Hf3InTc2 (space group P4/mmm) by DFT (r2SCAN) → volume of the conventional unit cell 112.4 Å³, number of formula units Z 1
AgCoZr4 (space group P4/mmm) by EAM (force field) → unit-cell volume 119.2 Å³, number of formula units Z 1
CoNi2Be3 (space group Cmmm) by DFT (r2SCAN) → volume of the unit cell (Z = 4) 205.7 Å³
Mn2PdCdSb2 (space group R3m) by PET-OMat-S (machine-learned potential) (remark: not the ground state) → conventional cell volume (hexagonal axes, 18 atoms) 408.3 Å³
KLi6O6Ta (space group R-3m) by DFT (r2SCAN) → unit cell volume (hexagonal axes) 417.5 Å³, number of formula units Z 3
InSeI (space group P3m1) by DFT (LDA) → volume of the unit cell 86.70 Å³, number of atoms in the cell 3, volume per atom 28.90 Å³
Nb6W (space group Fmmm) by PET-OMat-S (machine-learned potential) → unit-cell volume 502.6 Å³, number of atoms in the cell 28
C10H14F3NO3S (space group P21) by r2SCAN+rVV10 → volume of the conventional unit cell (64 atoms) 608.0 Å³
Ru2Si (space group Pnma) by DFT (r2SCAN) → cell volume 155.8 Å³, number of formula units Z 4
elpasolite AlCs2F6K (space group Fm-3m) by DFT (r2SCAN) → unit cell volume 697.2 Å³, number of atoms in the cell 40, volume per atom 17.43 Å³
ordered TiGe0.75Si0.25 (space group P21/m) by DFT (PBEsol) → unit cell volume (16 atoms) 245.3 Å³
AgCl2Rb (space group R-3m) by r2SCAN+rVV10 → cell volume (hexagonal axes) 479.9 Å³, number of atoms in the cell 12
LuSe2Tl (space group R-3m) by HSEsol → unit cell volume (hexagonal axes) 325.6 Å³, number of atoms in the cell 12
MgS2Sc2SeTe (space group P1) by DFT (r2SCAN) → cell volume (Z = 1) 208.6 Å³
SrSiSO2 (space group P4/mmm) by DFT (PBEsol) → conventional cell volume (5 atoms) 65.41 Å³
AlBa3FHNO3 (space group Pnma) by r2SCAN+rVV10 → volume of the unit cell 632.4 Å³, number of formula units Z 4
ZrTa4C5 (space group R-3m) by DFT (PBEsol) → unit cell volume (hexagonal axes, Z = 3) 338.2 Å³, volume per atom 11.27 Å³
Ni3Sc4Sn4 (space group R3) by DFT (r2SCAN) → unit cell volume (hexagonal axes, Z = 3) 679.5 Å³
Ag (space group R-3m) by SCC-DFTB (tight binding) → unit cell volume (hexagonal axes, 9 atoms) 173.4 Å³
NiPS3 (space group C2/m) by optB86b-vdW → volume of the conventional unit cell 363.0 Å³, number of atoms in the cell 20
C5Si4Ti (space group Cm) by PET-OMat-S (machine-learned potential) → unit cell volume 224.9 Å³, number of formula units Z 2
awaruite (FeNi3) by DFT (LDA) → cell volume (4 atoms) 41.01 Å³
Au4LaSb (space group F-43m) by mBEEF → unit cell volume (Z = 4) 505.2 Å³
CsI4Rb3 (space group Pm-3m) by DFT (LDA) → unit-cell volume 376.2 Å³, number of formula units Z 1, volume per atom 47.03 Å³